First-principles data

With rVV10, we obtain for LiBa4Ga5Se12 in P-421c a unit cell volume of 1262 Å³ and a number of atoms in the cell of 44.
With PET-OMat-S (machine-learned potential), we obtain for GaAlN2 in P4/mmm a unit cell volume of 36.39 Å³ and a number of formula units Z of 1.
Calculations on Cu2SnSiP4 in I-4 with PBEsol yield a unit cell volume (16 atoms) of 304.5 Å³ and a volume per atom of 19.03 Å³.
Calculations on Sn2Ge2SeTe3 in Cm with LDA yield a unit cell volume of 430.6 Å³ and a number of atoms in the cell of 16.
With r²SCAN+rVV10, we obtain for MoS2 in R-3m a unit cell volume (hexagonal axes) of 326.7 Å³ and a number of formula units Z of 6.
With r²SCAN, we obtain for Fe4Mo7N12 in P1 a unit cell volume of 231.6 Å³ and a number of atoms in the cell of 23.
Calculations on K2NiSb2 in Cmmm with r²SCAN yield a unit cell volume of 302.6 Å³ and a number of formula units Z of 2.
Calculations on KLaSn2O6 in P4/mmm with RPBE+D3 yield a unit cell volume (Z = 1) of 138.9 Å³.
Calculations on HfRhIn5 in P4/mmm with PBEsol yield a unit cell volume (Z = 1) of 147.9 Å³ and a volume per atom of 21.13 Å³.
Calculations on TiWP2 in P-3m1 with optB88-vdW yield a unit cell volume (4 atoms) of 59.93 Å³.
With PBEsol, we obtain for AlPO4 in I-4 a unit cell volume of 189.2 Å³ and a number of atoms in the cell of 12.
With r²SCAN, we obtain for Li3SmSb2 in P-3m1 a unit cell volume (Z = 1) of 131.9 Å³.